{"formula": "A15 niobium-germanium", "sg": "#223", "xc": "HSE", "net moment [μB/formula unit]": 0.71}
{"formula": "NiPtS2", "sg": "Pmna", "xc": "r²SCAN", "magnetic moment per formula unit [μB]": 0.00}
{"formula": "CuZn2GaO4", "sg": "#164", "xc": "r²SCAN", "total spin moment per formula unit [μB]": 0.00}
{"formula": "V2Os5AlB2", "sg": "P4/mbm", "xc": "GGA-PBE", "total spin moment [μB per formula unit]": 0.00}